Computed values

Pd3Au3Ga2 [P-62m] by r2SCAN => EFG tensor eigenvalue Vzz for Pd 7.85 ×10²¹ V/m², modulus of the palladium nuclear quadrupole coupling e²Qq/h 125 MHz, Pd NQR frequency ν_NQR (highest line) 37.6 MHz, EFG tensor eigenvalue Vzz for Ga 4.46 ×10²¹ V/m², EFG asymmetry parameter η at the Ga site 0.00
Y10Sn3As3 [P-62m] by r2SCAN => interstitial electron count per f.u. 0.53
orthorhombic HfPd5 [Cmmm] by r2SCAN => ε′(633 nm) 7.7, imaginary relative permittivity (2nk) at 633 nm 22
trigonal SrTiTeO6 [P312] by r2SCAN => electron effective mass m* 0.96 m₀